Computed values

Calculations on ZnGa2SiN4 [I-42m] with r2SCAN yield a lowest optical phonon at the zone centre (negative if imaginary) of 187.5 cm⁻¹, a mean lattice thermal conductivity at 300 K of 72.55 W/(m K), a lattice thermal conductivity across the c axis at 300 K of 73.45 W/(m K), a lattice thermal conductivity along the c axis at 300 K of 70.74 W/(m K) and a mean lattice thermal conductivity at 300 K with a single isotope of each element of 78.73 W/(m K). Calculations on C4H10ClNO3 [P2_1] with r2SCAN+rVV10 yield a shear modulus of 4.1 GPa, a Young's modulus of 11.2 GPa, a Poisson ratio of 0.38, a density of 1.38 g/cm³, a hydrostatic bulk modulus of 15.0 GPa and a universal anisotropy index of 1.7. With HSE06, we obtain for BaMnPuO6 [P-31c] a calculated least direct gap of 2.62 eV. Calculations on Sr vacancy in antiperovskite Sr3SnO [Pm-3m] with r2SCAN+rVV10 with HSE06 band edges yield a transition level above valence band (0/-1) of 0.00 eV, a transition level below conduction band (0/-1) of 0.16 eV, a transition level above valence band (-1/-2) of 0.00 eV and a transition level below conduction band (-1/-2) of 0.15 eV. Calculations on Rb3K3PuBr8 [R-3m] with r2SCAN+U yield a nearest neighbours (Pu–Br) of 3.05 Å, a nearest neighbours (K–Br) of 3.32 Å and a nearest neighbours (Rb–Br) of 3.43 Å. With r2SCAN, we obtain for a ZnNbO3F(001) slab [C2/m] (top layer O, then O and ZnNbF, from the bulk band edges) a surface ionization energy of 7.1 eV. With r2SCAN, we obtain for Y2CuGe [Amm2] an absorption of a small sphere in water (400 to 700 nm) of 20 μm²/μm³ and an absorption of a small sphere in water (700 to 1350 nm) of 6.8 μm²/μm³. Calculations on a Ga substitutional on Hf next to the H interstitial in HfZrO4 (hafnium zirconate) [Pc] (an ordered alloy) with PBE0 yield a transition level above valence band (+1/0) of 0.93 eV and a transition level above valence band (0/-2) of 4.69 eV. Calculations on an O-site vacancy in gamma-YPS (site 2a at 0 0 0, in the growth that favours it most) with r2SCAN with HSE06 band edges (remark: further charges may be stable) yield a formation energy with Fermi level in mid gap of 0.50 eV. Calculations on MgLaAu2Zn2 [P-3m1] with rev-vdW-DF2 yield a formation energy of -0.6 eV per atom. With r2SCAN, we obtain for Rb2ThF6 [P-62m] an electrons per atom (filled shells, F 2p) of 5.6 and a band centre from the valence band top (filled shells, F 2p) of -1.01 eV. Calculations on Rb3NaPa2Te6 [C2/m] with r2SCAN+rVV10 shifted to the HSE06 gap yield a refractive index at long wavelengths of 2.24, an electronic permittivity of 5.01, a refractive index at 589 nm of 2.36, a birefringence at long wavelengths of 0.108, a birefringence at 589 nm of 0.145 and an onset of direct absorption at 1 per μm of 2.92 eV. With r2SCAN, we obtain for Zr2Ti5Co2Ni [P4/mbm] a states at the Fermi level of 0.96 per eV per atom. With HSE06, we obtain for Sc on Al's site in amorphous Zr2Al2O7 (mean over sites) (remark: this method missed its lab check; a learned potential made the glass; only 2 of 6 sites gave a value) a vertical level above valence band (charge +1 to 0) of 2.47 eV and a vertical level below conduction band (charge +1 to 0) of 2.74 eV. Calculations on Li2IrCl6 [R-3] with r2SCAN+rVV10 yield a nearest neighbours (Ir–Cl) of 2.33 Å and a nearest neighbours (Li–Cl) of 2.51 Å. With r2SCAN with HSE06 band edges, we obtain for a Ce substitutional on Ca in CaAlSiO4F [C2/c] an emission width at 300 K (electron capture at charge +2) of 0.72 eV. With r2SCAN, we obtain for 4H-SiC (0001) covered by NbGa3 an interface energy of 1.53 J/m². Calculations on Tc3Se4Cl [P-1] with r2SCAN+rVV10 yield an energy above hull of 0.0 meV/atom, a cohesive energy of 4.71 eV/atom and a density of 6.12 g/cm³. Calculations on KNa6Au4 [P-6m2] with r2SCAN yield an electrons per atom (filled shells, K 3p) of 6.0, a band centre from the Fermi level (filled shells, K 3p) of -15.80 eV, an electrons per atom (filled shells, Au 5d) of 9.9 and a band centre from the Fermi level (filled shells, Au 5d) of -4.17 eV. With HSE06, we obtain for Ca2AgP [P2_1/m] a calculated band gap of 0.4 eV. With r2SCAN, we obtain for La6ZrO12 [R-3] a Curie temperature of 180 K, a mean field temperature of 310 K, a Curie Weiss temperature of 310 K and a magnon bandwidth of 1040 meV. Calculations on Mg8TeS7 [F-43m] with r2SCAN yield an electronic permittivity by r2SCAN of 3.96. Calculations on ScCo2Ag [P4/mmm] with PBEsol yield a lattice constant a of 3.871 Å, a lattice constant c of 3.675 Å, a density of 8.165 g/cm³ and a mean distance to the nearest neighbour of 2.669 Å. With r2SCAN, we obtain for ZrTiCo4 [F-43m] a bulk modulus of 170 GPa.